First-principles data

Within r2SCAN meta-GGA, R-Nb2O5 (C2/m) is found to have a distance to the next valence band of 0.06 eV.

C2H3CdCl2N3S (P21/c) was studied in r2SCAN+rVV10, where its distance to the next valence band equals 0.00 eV.